First-principles data

## zinc blende cadmium(II) sulfide
strained cells' levels (r2SCAN, without spin-orbit coupling) results
hole deformation potential Ξh: 1.5 eV

## Ba3 C1 F7 O3 Sc1 [Cmcm]
strained cells' levels (r2SCAN, without spin-orbit coupling) results
hole deformation potential Ξh: 2.7 eV

## Ga4 Ge1 Sb2 Te1 [I4̄2m]
strained cells' levels (r2SCAN, without spin-orbit coupling) results
hole deformation potential Ξh: 2.0 eV

## ordered ZnSe₀.₂₅S₀.₇₅ [Pmn2₁]
strained cells' levels (r2SCAN, without spin-orbit coupling) results
hole deformation potential Ξh: 2.2 eV

## Ir1 Sb1 Te1 [P2₁3], temperature: 600, bands: hse06, carriers: holes, doping: 19
strained cells' levels (r2SCAN, without spin-orbit coupling) results
hole deformation potential Ξh: 1.5 eV

## Sb2 Sn1 Te4 [R3̄m]
strained cells' levels (r2SCAN, without spin-orbit coupling) results
hole deformation potential Ξh: 6.4 eV

## Li1 Mo1 O2 [P1̄], temperature: 900, bands: hse06, carriers: holes, doping: 19
strained cells' levels (r2SCAN, without spin-orbit coupling) results
hole deformation potential Ξh: 2.5 eV

## chalcopyrite AgInS2 [I-42d]
strained cells' levels (r2SCAN, without spin-orbit coupling) results
hole deformation potential Ξh: 2.8 eV